| Crystal | Symmetry | Theory | Remark | Magnetic moment [μB per formula unit] |
|---|---|---|---|---|
| triclinic RhK3O4 | P-1, No. 2 | DFT-r2SCAN | - | 0.00 |
| tetragonal Ga2Au2Ce | I4/mmm, No. 139 | DFT-HSE06 | another spin order may be lower | 1.02 |